Simulation summary

PtNi2Ga (P4/mmm, tetragonal)
functional: HSEsol
unit-cell volume (Z = 1): 49.14 Å³

TiHfCN (P4/mmm, tetragonal)
functional: SevenNet-0 (machine-learned potential)
unit-cell volume: 44.39 Å³
number of formula units Z: 1